Calculated properties

Ba3SrAs3 in P213 by r²SCAN+rVV10 -> quadrupole coupling size (As) 22.2 MHz, highest NQR line (As) 12.3 MHz
cubic B6Co20Mn3 in Fm-3m by GGA-PBEsol -> currents spin polarisation towards the majority 43 %
rhombohedral BiKLi6O6 in R-3m by r²SCAN -> highest polar longitudinal frequency 679 cm-1
monoclinic Co5NiTe12 in C2/m by r²SCAN+rVV10 -> formation energy -0.18 eV per atom
orthorhombic BaMgP2Sr in Cmc21 by r²SCAN+rVV10 -> gap slope with pressure -48.7 meV/GPa, calculated gap slope with log volume 2.16 eV, calculated least direct gap slope with log volume 1.75 eV, hydrostatic bulk modulus 44.4 GPa
berndtite (S2Sn) in P-3m1, sulfur vacancy (V_S), growth conditions giving the lowest defect formation energy by r²SCAN+rVV10 with HSE06 band edges (remark: further charges may be stable) -> formation energy with Fermi level at valence band top (charge +2) -1.29 eV, formation energy with Fermi level at valence band top (charge +1) 0.26 eV, formation energy with Fermi level at valence band top (charge 0) 1.76 eV
monoclinic AlF6NOZn in C2/m by r²SCAN+rVV10 -> volume 12.4 Å³ per atom
orthorhombic BiCu2Tl in Pmmn by GGA-PBEsol -> lowest optical phonon at the zone centre (negative if imaginary) 37.28 cm⁻¹
tetragonal AgAlCu2 in P4/mmm by r²SCAN+rVV10 -> density of states within about 0.2 eV of the Fermi level 0.258 states/eV per atom, mean Fermi velocity 11.24 10⁵ m/s
monoclinic AcCoNbO6 in C2 by r²SCAN+U -> electron density of states mass 14 m_e, effective density of conduction states at 300 K 1.4e+21 per cm³, distance to the next conduction band of its spin 0.10 eV, hole mass 4.0 m_e, hole density of states mass 4.2 m_e, effective density of valence states at 300 K 2.2e+20 per cm³
tetragonal AlTi5Zn2 in I4/mmm, niobium-on-titanium substitution (Nb_Ti) (next to 4 Al and 8 Ti), 1 in every 20 substituted by r²SCAN -> density of states within about 0.4 eV of the Fermi level 0.969 states/eV per atom
orthorhombic C2PuW in Pnma by r²SCAN -> states at the Fermi level per eV per atom of its element (Pu 6d) 0.053, states at the Fermi level per eV per atom of its element (Pu 5f) 0.52, states at the Fermi level per eV per atom of its element (W 5d) 0.15, states at the Fermi level per eV per atom of its element (C 2p) 0.040